Calculated properties

Crystal; Space group; Functional; Remark; Result
CaAl2Si2-type BaCd2As2; -; r²SCAN+rVV10; -; volume of the conventional unit cell (Z = 1) 136.1 Å³
Li1 N1 O3; R-3c; optB88-vdW; -; "volume of the conventional unit cell (hexagonal axes) 286.2 Å³; number of formula units Z 6"
strontium calcium phosphide Sr7CaP4; R3m; rev-vdW-DF2; -; "volume of the conventional unit cell (hexagonal axes) 1462 Å³; number of formula units Z 3; volume per atom 40.61 Å³"
Ni3Cu intermetallic; Pnma; r²SCAN; -; "volume of the conventional unit cell (16 atoms) 171.5 Å³; volume per atom 10.72 Å³"
hcp Os; -; PET-OMAD-S (machine-learned potential); -; "volume of the conventional unit cell (2 atoms) 27.75 Å³; volume per atom 13.88 Å³"
ZrTaCu2 intermetallic; P4mm; EAM (force field); -; "volume of the conventional unit cell 184.2 Å³; number of atoms in the cell 12"
Cu5AgNi2 intermetallic; I4/mmm; EAM (force field); -; "volume of the conventional unit cell (16 atoms) 199.8 Å³; volume per atom 12.49 Å³"
LiBi2NbO6; P21/c; r²SCAN; -; volume of the conventional unit cell (20 atoms) 255.9 Å³
CaAg3Ga2; Cmmm; PBEsol; -; "volume of the conventional unit cell (12 atoms) 228.2 Å³; volume per atom 19.02 Å³"
hafnium titanium oxide HfTiO4; I41md; r²SCAN; -; volume of the conventional unit cell (24 atoms) 274.2 Å³
indium selenide In6Se5; C2/m; PBEsol; -; volume of the conventional unit cell (22 atoms) 561.4 Å³
zirconium niobium molybdenum carbide Zr3Nb2MoC6; R3m; r²SCAN; -; "volume of the conventional unit cell (hexagonal axes) 427.0 Å³; number of formula units Z 3; volume per atom 11.86 Å³"
barium zirconium titanium oxide Ba2ZrTiO6; P4/mmm; PBE+U; -; "volume of the conventional unit cell 141.8 Å³; number of atoms in the cell 10"
Mg4 Se1 Te3; Pm-3m; PBEsol; -; "volume of the conventional unit cell 195.7 Å³; number of formula units Z 1"
lead zinc telluride PbZn5Te6; P3m1; SevenNet-0 (machine-learned potential); -; "volume of the conventional unit cell 382.5 Å³; number of atoms in the cell 12"
ErAgPb intermetallic; P-62m; r²SCAN; -; volume of the conventional unit cell (9 atoms) 215.8 Å³
Sr3Pd2Sn2; Pbcm; r²SCAN; -; volume of the conventional unit cell (28 atoms) 784.6 Å³
NiAs-type PtBi; P63/mmc; r²SCAN+rVV10; -; volume of the conventional unit cell (Z = 2) 90.72 Å³
TiCuAl intermetallic; P3m1; PBE; -; "volume of the conventional unit cell 44.93 Å³; number of atoms in the cell 3"
SrCu(TeO3)2; C2/c; r²SCAN; -; "volume of the conventional unit cell 662.0 Å³; number of atoms in the cell 40; volume per atom 16.55 Å³"
rutile SnO2; P42/mnm; PBEsol; -; "volume of the conventional unit cell 72.69 Å³; number of formula units Z 2"
strontium molybdenum oxide Sr4Mo3O10; I4/mmm; r²SCAN+rVV10; -; "volume of the conventional unit cell (Z = 2) 447.8 Å³; volume per atom 13.17 Å³"
lanthanum uranium oxide La2UO6; Immm; r²SCAN; -; volume of the conventional unit cell (18 atoms) 254.5 Å³
nickel zirconium telluride NiZr2Te4; C2/m; r²SCAN; -; "volume of the conventional unit cell 354.5 Å³; number of atoms in the cell 14"
hafnium zirconium nitride HfZr2N3; P-3m1; PBE; -; volume of the conventional unit cell (Z = 1) 72.02 Å³
Al4 As3 P1; P-43m; PET-OMAD-S+D3(BJ) (machine-learned potential); -; "volume of the conventional unit cell (8 atoms) 173.1 Å³; volume per atom 21.64 Å³"
strontium vanadium nitride Sr2VN3; C2/c; PET-OMAD-S (machine-learned potential); -; "volume of the conventional unit cell 750.9 Å³; number of formula units Z 8"
SnTe2; Pnnm; PBEsol; -; "volume of the conventional unit cell (Z = 2) 200.1 Å³; volume per atom 33.35 Å³"
BaCu2S2; Fmmm; r²SCAN; -; "volume of the conventional unit cell 435.6 Å³; number of atoms in the cell 20"
vanadium bromide VBr4; P2/m; r²SCAN+rVV10; -; "volume of the conventional unit cell 137.4 Å³; number of atoms in the cell 5"
yttrium ruthenium palladium silicide YRuPdSi2; I-4m2; r²SCAN; -; volume of the conventional unit cell (10 atoms) 165.3 Å³
Ag4SiCSe6; Pm; LDA; doubtful: it relaxed to a cell whose proportions differ from the given one's by over 8%; "volume of the conventional unit cell 261.1 Å³; number of formula units Z 1"